Calculated properties

[r²SCAN] La2Ni2Zn15 intermetallic (R-3m): spectral width of the indefinite-permittivity range = 0.00 eV, ⟨ε_2^inter⟩ (800–2500 nm) = 55
[r²SCAN] Y2Ga3Si2 (C2/m): spectral width of the indefinite-permittivity range = 0.00 eV, ⟨ε_2^inter⟩ (800–2500 nm) = 42